First-principles data

InGa4As2Sb3 (Imm2), +2% biaxial (001) strain at constant perpendicular cell length by HSE06 → theoretical energy gap 0.23 eV
LaMgGa2Al2 (P-3m1) by r²SCAN → per-atom electron population of the occupied Ga(4p) states 2.4, centroid of the occupied Ga 4p PDOS (E_F = 0) -2.93 eV, per-atom electron population of the occupied Al(3p) states 2.1, centroid of the occupied Al 3p PDOS (E_F = 0) -3.41 eV
YPd4Sn (Pbam) by r²SCAN → width of the energy range where the principal components of Re ε differ in sign 0.00 eV, average interband contribution to Im(ε) in the 800–2500 nm range 40
C18H17NO4 (P-1) by r²SCAN+rVV10 → E_above_hull 185 meV atom⁻¹, atomisation energy per atom 5.09 eV atom⁻¹, crystal density 1.39 g/cm^3
Sr3RhTi2O9 (P4/mmm) by r²SCAN → magnetic Curie temperature 280 K, T_ord (mean field) 699 K, Weiss temperature 699 K, spin-wave bandwidth 738 meV
MnPd2 (Pnma), (100) surface, ending in Pd over MnPd by r²SCAN → displacement of surface palladium atoms away from the middle of the slab -0.07 Å
CaGe2Si2 (P63/mmc) by PBEsol → lowest zone-center optical phonon frequency (negative if imaginary) 74.27 1/cm, basal-plane resistivity due to electron-phonon scattering at 300 K 37.46 μΩ cm, phonon-limited electrical resistivity ρ_c at 300 K 51.44 μΩ cm, electron-phonon mass enhancement parameter λ 0.655, electron mean free path at 300 K 5.865 nm
Sr2Pd3Ga4Sn (P-4m2) by r²SCAN → imaginary part of the interband dielectric function at 0.5 eV 74, imaginary part of the interband dielectric function at 0.75 eV 59, imaginary part of the interband dielectric function at 1 eV 37, imaginary part of the interband dielectric function at 1.25 eV 22, imaginary part of the interband dielectric function at 1.5 eV 18, imaginary part of the interband dielectric function at 2 eV 15
TaMoB2 (Amm2), spin-orbit: if heavy by the Boltzmann equation for a metal (on r²SCAN's electron-phonon coupling, with PBEsol's spin-orbit correction) → phonon-limited electrical resistivity at 300 K (r2SCAN, including any spin-orbit correction) 15.64 μΩ cm, r2SCAN electron-phonon resistivity at 300 K in the lowest-resistivity direction, including any SOC correction 13.22 μΩ cm, resistivity anisotropy ρ_max/ρ_min (r2SCAN, with any spin-orbit correction) 1.63, r2SCAN electron mean free path at 300 K, including any spin-orbit correction 6.8 nm, electron transport relaxation time τ_tr at 300 K (Drude model, r2SCAN, incl. any SOC correction) 9.0 fs, r2SCAN square-wire resistivity ρ (w = 8 nm, T = 300 K, any SOC correction included) 22.9 μΩ cm
La3SbSe6 (Cmc21) by r²SCAN+rVV10 → average volume per atom 30.2 Å³/atom
K2Mn2Si3O9 (Pc) by r²SCAN+U → E_above_hull 0.0 meV atom⁻¹, crystal density 3.06 g/cm^3
Y4CoAl (F-43m) by r²SCAN → elastic stiffness constant C11 92.0 GPa, elastic stiffness constant C12 40.8 GPa, elastic stiffness constant C44 28.5 GPa